According to hybrid DFT (HSE06), NaLi3TiSe4 (sodium lithium titanium selenide) (#215) has a calculated minimum vertical gap between the valence and conduction bands of 3.40 eV and a calculated electronic band gap Eg with SOC included of 3.14 eV.
According to hybrid DFT (HSE06), CaYbGe2N4 (I-4) has a calculated minimum vertical gap between the valence and conduction bands of 2.07 eV, a calculated electronic band gap Eg with SOC included of 1.46 eV and a calculated min. direct gap (incl. SOC) of 1.46 eV.
At the hybrid DFT (HSE06) level, Li6TlIrO6 (lithium thallium iridium oxide) (#166) shows a calculated minimum vertical gap between the valence and conduction bands of 1.62 eV.
According to DFT (r2SCAN), BiCuGe2O6 (#15) has a calculated minimum vertical gap between the valence and conduction bands of 1.59 eV and a calculated electronic band gap Eg with SOC included of 1.22 eV.
According to hybrid DFT (HSE06), ordered MoTe1.5Se0.5 (#156) has a calculated minimum vertical gap between the valence and conduction bands of 1.13 eV.
At the hybrid DFT (HSE06) level, orthorhombic NbO(PO4) shows a calculated minimum vertical gap between the valence and conduction bands of 4.12 eV and a calculated electronic band gap Eg with SOC included of 4.12 eV.
According to hybrid DFT (HSE06), TlErMo2O8 (P-3m1) (remark: 4f levels left out) has a calculated minimum vertical gap between the valence and conduction bands of 5.06 eV, a calculated electronic band gap Eg with SOC included of 5.03 eV and a calculated min. direct gap (incl. SOC) of 5.03 eV.
According to hybrid DFT (HSE06), SrGa2Sb2O7 (R32) has a calculated minimum vertical gap between the valence and conduction bands of 4.59 eV, a calculated electronic band gap Eg with SOC included of 4.32 eV and a calculated min. direct gap (incl. SOC) of 4.58 eV.
According to hybrid DFT (HSE06), NaSr2InCl8 (P2/m) has a calculated minimum vertical gap between the valence and conduction bands of 4.94 eV and a calculated electronic band gap Eg with SOC included of 4.84 eV.
At the HSE06 with spin-orbit coupling level, La2MgTiO6 (P21/c) (on the r2SCAN structure) shows a calculated minimum vertical gap between the valence and conduction bands of 4.92 eV.
According to hybrid DFT (HSE06), BaSmCuS3 (barium samarium copper sulfide) (#63) (remark: 4f levels left out) has a calculated minimum vertical gap between the valence and conduction bands of 2.29 eV.
At the r2SCAN+rVV10 level, C16H18Cl2N4 (#2) shows a calculated minimum vertical gap between the valence and conduction bands of 3.28 eV.